Simulation summary

ferroelectric orthorhombic hafnium oxide, (Sr_Hf + Ti_Hf) complex
functional: PBE0
remark: the host may rearrange around Sr_Hf–Ti_Hf(+1); the host may rearrange around Sr_Hf(+1)
complex binding energy (Sr_Hf^• + Ti_Hf^× -> (Sr_Hf–Ti_Hf)^•, > 0 is attractive): 0.68 eV

CrPaOsO6 in P-31c
functional: DFT-r2SCAN
Curie point T_c: 236 K
magnetic transition temperature (MFA): 317 K
paramagnetic Curie–Weiss temperature: -266 K
magnon band width: 99 meV
spin-wave stiffness coefficient: 860 meV Å²
micromagnetic exchange stiffness: 3.3 pJ/m

MnRhCoSi in F-43m, -3% biaxial strain in the (001) plane
functional: WC
net magnetic moment μ: 1.18 Bohr magnetons per atom

Te2SeO7 in Pmn21, no. 31
functional: r2SCAN and r2SCAN+rVV10
wavenumber of the highest-lying longitudinal polar phonon: 933 cm-1

AgWCl6 in P-1, no. 2
functional: r2SCAN+U+rVV10 shifted to the HSE06 gap
long-wavelength refractive index: 2.47
electronic part of the relative permittivity (ε_el): 6.10
refractive index at 589 nm: 2.50
zero-frequency electronic birefringence Δn(0): 0.155
refractive-index anisotropy at 589 nm: 0.359
energy at which direct absorption first reaches 1 per micrometre: 1.07 eV

GeAs2O7 in P-1, at 300 K
functional: DFT-r2SCAN
lattice thermal conductivity (k_L): 7.0 W/mK
monoisotopic lattice thermal conductivity: 7.0 W/mK
lattice contribution to the thermal conductivity with 100 nm grains: 4.8 W/mK
phonon thermal diffusivity: 3.2 mm²/s
constant-volume heat capacity: 2.20 MJ/(m³ K)
anharmonic phonon line width in % of frequency (heat-capacity-weighted average): 1.5

orthorhombic silicon phosphide in Cmc21, no. 36, As_P defect, 4a site, fractional coordinates 0, 0.0, 0.64, growth limit where the defect forms most readily
functional: r2SCAN+rVV10 with HSE06 band edges
defect formation energy ΔH_D,q (q = 0, E_F = E_V): -0.01 eV

WBe22 in Fd-3m, no. 227
functional: DFT-r2SCAN
n(W 5d) per atom summed over filled states: 5.1
mean energy of the filled tungsten 5d states measured from the Fermi level: -2.67 eV

Ti4MoBi in C2/m, no. 12
functional: r2SCAN+SOC
electronic DOS in a window of about ±0.2 eV centered on the Fermi energy: 0.587 states/eV per atom

SnSe5 in C2/m, no. 12
functional: r2SCAN+rVV10
elastic constant C46: -0.6 GPa

TlPbGaS3 in Cmcm, no. 63
functional: r2SCAN+rVV10 shifted to the HSE06 gap
long-wavelength refractive index: 2.80
electronic part of the relative permittivity (ε_el): 7.83
refractive index at 589 nm: 3.26
zero-frequency electronic birefringence Δn(0): 0.112
refractive-index anisotropy at 589 nm: 0.298
energy at which direct absorption first reaches 1 per micrometre: 1.97 eV

RbCuPdSe5 in P21/m, holes
functional: r2SCAN + spin-orbit coupling
remark: The undoped crystal's own electrons and holes change the coefficient by 10 μV/K or more up to 10¹⁸ per cm³ at 900 K, and the second set's often at heavier doping and lower temperature too. Those values hang on the gap, and on giving electrons and holes the same relaxation time. r2SCAN usually makes a gap too narrow. HSE06 gives these bands a gap of 1.75 eV
thermoelectric power (TEP) at 600 K with doping of 1e+18 per cubic centimetre: 719 μV K⁻¹
thermoelectric power (TEP) at 600 K with doping of 1e+19 per cubic centimetre: 521 μV K⁻¹
thermoelectric power (TEP) at 600 K with doping of 1e+20 per cubic centimetre: 324 μV K⁻¹
thermoelectric power (TEP) at 600 K with doping of 1e+21 per cubic centimetre: 138 μV K⁻¹

Ca3Pt2Ni7 in R-3m, neutral Ni-on-Pt antisite, 36-atom cell
functional: DFT-PBEsol
electronic DOS in a window of about ±0.4 eV centered on the Fermi energy: 1.079 states/eV per atom
spin polarization around the Fermi energy: -21.92 %
maximum local spin moment: 0.466 μB

Y2CoAu in P4/mmm, no. 123
functional: DFT-r2SCAN
computed band gap in the presence of spin-orbit coupling: 0.00 eV

KCaCrO4F in Pna21
functional: DFT-HSE06
computed lowest direct bandgap: 4.52 eV

Rb2SnSeS2 in C2/m, no. 12
functional: r2SCAN+rVV10
m*_h,b: 0.99 m0
valence-band hole effective mass at an angle of 16° to the reciprocal axis c*: 3.8 m0
hole mass 16° off the a-axis: 7.1 m0

NaCrPu2N4 in Cmcm, no. 63
functional: DFT-r2SCAN
net magnetic moment μ: 1.38 Bohr magnetons per atom

Mo3IrAgAl3 in P3m1, no. 156
functional: DFT-PBEsol
room-temperature resistivity: 84.7 micro-ohm cm

In2Ga3SbAs4 in R3m, no. 160
functional: SG4
lowest ω_opt(Γ) (< 0 if imaginary): 25.23 cm-1

Fm-3m NbN(100) on R-3m PtCoO2(11-20)
functional: r2SCAN+rVV10
ideal work of separation (W_sep): 2.64 J/m2
shortest nearest-neighbor distance across the interface: 1.98 Å
junction contact potential: -1.82 eV

Ca2CuZn3 in Fmmm, no. 69
functional: DFT-r2SCAN
R at λ = 450 nm: 74 %
R at λ = 550 nm: 68 %
R at λ = 633 nm: 68 %
R at λ = 650 nm: 70 %

aktashite (Cu6Hg3As4S12), Cu_Hg defect, under the most favorable growth conditions for the defect
functional: r2SCAN with HSE06 band edges
defect formation energy ΔH_D,q (q = 0, E_F = E_V): 0.33 eV
defect formation energy ΔH_D,q (q = -1, E_F = E_V): 0.37 eV
defect formation energy ΔH_D,q (q = -2, E_F = E_V): 2.01 eV
defect formation energy ΔH_D,q (q = -3, E_F = E_V): 3.22 eV

SbAsBi6 in R3m, no. 160
functional: HSEsol
mean atomic volume: 32.8 Å³/atom

Cs2PbCl2Br2(100) in I4/mmm, no. 139, 8.4 Å thick
functional: DFT-HSE06
average nearest-neighbor distance: 3.085 Å
distance between the top and bottom atomic planes of the slab: 5.748 Å
minimum distance between any two atoms: 2.758 Å

Y2TaPdS6 in Pnnm, no. 58
functional: r2SCAN+rVV10
formation energy from the elements: -1.54 eV/atom

corundum (alumina), (O_i + O_i) complex
functional: DFT-HSE06
complex binding energy (O_i^• + O_i^• -> (O_i–O_i)^••, > 0 is attractive): 0.28 eV
complex binding energy (O_i^× + O_i^• -> (O_i–O_i)^•, > 0 is attractive): 0.54 eV
complex binding energy (O_i^× + O_i^× -> (O_i–O_i)^×, > 0 is attractive): 0.40 eV
complex binding energy (O_i′′ + O_i^× -> (O_i–O_i)′′, > 0 is attractive): 0.80 eV

BaInAlSi in Amm2, no. 38
functional: DFT-r2SCAN
computed band gap: 0.00 eV

Cs3Tb2DyS6 in C2/m, Tb vacancy
functional: r2SCAN+rVV10 with HSE06 band edges
remark: further charges may be stable
zero-phonon line for electron capture in charge state -2: 1.48 eV
lattice relaxation energy for electron capture by the -2 charge state: 0.53 eV
mean phonon energy ħω for electron capture at q = -2: 21 meV
lower limit of the Huang-Rhys parameter for electron capture at q = -2: 25.6
classical electron capture barrier for charge state -2: 0.42 eV
luminescence band maximum for radiative capture of an electron by the defect with charge -2: 0.95 eV

CuPb2 in P42/mnm, no. 136
functional: r2SCAN, for the best-conducting or the mean polarisation
remark: above a zero of ε1 at 1.36 eV that is too damped to count
lowest plasmon energy ħω_p (highest-conductivity or averaged polarization): 9.95 eV

Fm-3m Ir(111)/Cmc21 Zn2PN3(100) contact
functional: r2SCAN+rVV10 with HSE06 band edges
remark: this method failed a lab check: a barrier's change between two metals on one substrate
n-type barrier height: 2.32 eV
p-type barrier height: 1.90 eV

crystalline Pt3Hf deposited on a-HfO2, interfacial oxygen 7 nm⁻²
functional: r2SCAN with HSE06 band edges
remark: a learned potential made the glass; doubtful
p-type barrier height: 2.633 eV

BaPdIn in Pbcm
functional: DFT-r2SCAN
n(Ba 5p) per atom summed over filled states: 5.9
mean energy of the filled barium 5p states measured from the Fermi level: -14.08 eV
n(Pd 4d) per atom summed over filled states: 9.5
mean energy of the filled palladium 4d states measured from the Fermi level: -2.95 eV
n(In 5s) per atom summed over filled states: 1.4
mean energy of the filled indium 5s states measured from the Fermi level: -5.50 eV